Computed values

Task: estimate the r2SCAN+rVV10 result for K<sub>3</sub>TlBi<sub>2</sub>Se<sub>6</sub> (C2/m, no. 12).
Answer: shortest Tl–Se bond length 2.88 Å, shortest Bi–Se bond length 2.95 Å and shortest K–Se bond length 3.26 Å